First-principles data

When HgCd3S4 in #31 (T/K = 300) is calculated with r2SCAN+rVV10, the frequency below which phonons contribute 50% of κL in 100 nm grains is 52 cm-1 and the frequency below which phonons contribute 90% of κL in 100 nm grains is 114 cm-1.
When SiPN3 in #9 (T/K = 300) is calculated with r²SCAN, the frequency below which phonons contribute 50% of κL in 100 nm grains is 183 cm-1 and the frequency below which phonons contribute 90% of κL in 100 nm grains is 351 cm-1.
We ran r2SCAN+rVV10 on Ga4AlSb5 in #160 (T/K = 300) and found that its frequency below which phonons contribute 50% of κL in 100 nm grains is 60 cm-1 and its frequency below which phonons contribute 90% of κL in 100 nm grains is 116 cm-1.
We ran r²SCAN on K2Zn2Si8O19 in #5 (T/K = 300) and found that its frequency below which phonons contribute 90% of κL in 100 nm grains is 438 cm-1.
We ran r²SCAN on Zn2SnGeP4 in I-4 (at 600 K) and found that its frequency below which phonons contribute 50% of κL in 100 nm grains is 69 cm-1 and its frequency below which phonons contribute 90% of κL in 100 nm grains is 132 cm-1.
When Cs2Pd3Te4 in Fmmm (at 300 K) is calculated with r2SCAN+rVV10, the frequency below which phonons contribute 50% of κL in 100 nm grains is 30 cm-1 and the frequency below which phonons contribute 90% of κL in 100 nm grains is 68 cm-1.
When Mg(HSeO3)2 in #14 (T/K = 300) is calculated with r²SCAN, the frequency below which phonons contribute 50% of κL in 100 nm grains is 60 cm-1 and the frequency below which phonons contribute 90% of κL in 100 nm grains is 231 cm-1.
When MgMnSnO4 in #74 (T/K = 600) is calculated with r2SCAN+U, the frequency below which phonons contribute 50% of κL in 100 nm grains is 82 cm-1 and the frequency below which phonons contribute 90% of κL in 100 nm grains is 250 cm-1.